Q: What does GGA-PBEsol give for Al₂Pt₂RhRu (P4̄m2)?
A: The ρ0λ along c is 18.33 10⁻¹⁶ Ω m².

Task: estimate the r²SCAN result for As₂Sc₃Zr (P4̄m2).
Answer: ρ0λ along c 43.96 10⁻¹⁶ Ω m²